Compound; System; Functional; Remark; Result
amorphous InGaZnO4; Ga vacancy, mean over sites; HSE06; "this method missed its lab check; a learned potential made the glass; only 2 of 6 sites gave a value"; "ε_vert(-3→-2) − E_VBM 0.71 eV; energy separation from the vertical -3 → -2 level up to the conduction band edge 2.03 eV"
a-AlNO (atomic ratio Al:N:O = 42.9:14.3:42.9); O self-interstitial (O_i), mean across sites; HSE06; "this method missed its lab check in oxides; a learned potential made the glass; only 3 of 6 sites gave a value"; "ε_vert(+1→0) − E_VBM 3.49 eV; energy separation from the vertical +1 → 0 level up to the conduction band edge 1.27 eV; ε_vert(0→+1) − E_VBM 0.30 eV; energy separation from the vertical 0 → +1 level up to the conduction band edge 4.43 eV; ε_vert(-1→-2) − E_VBM 4.00 eV; energy separation from the vertical -1 → -2 level up to the conduction band edge 0.42 eV"
amorphous Al2O3; Os on Al's site, mean over sites; HSE06; "this method missed its lab check; a learned potential made the glass; often inside a band"; "ε_vert(+2→+3) − E_VBM -0.83 eV; energy separation from the vertical +2 → +3 level up to the conduction band edge 6.28 eV; ε_vert(0→-1) − E_VBM 5.53 eV; energy separation from the vertical 0 → -1 level up to the conduction band edge -0.06 eV"
a-GaO (atomic ratio Ga:O = 40:60); Gd substituting for Ga (Gd_Ga), mean across sites; HSE06; "this method missed its lab check; a learned potential made the glass; only 1 of 6 sites gave a value"; "ε_vert(0→+1) − E_VBM -0.19 eV; energy separation from the vertical 0 → +1 level up to the conduction band edge 3.90 eV"